Computed values

[r2SCAN] monoclinic Nb18VGa11 (#5): unit-cell volume (Z = 2) = 1009 Å³
[PBEsol] tetragonal Ga5PAs4 (#119): unit-cell volume = 442.7 Å³, number of atoms in the cell = 20